DFT results

TiFe2Co5 (I4/mmm) was studied in DFT (r2SCAN), where its unit cell volume (Z = 2) equals 187.8 Å³.
fcc Ti was studied in DFT (PBE), where its volume of the unit cell (4 atoms) equals 69.08 Å³.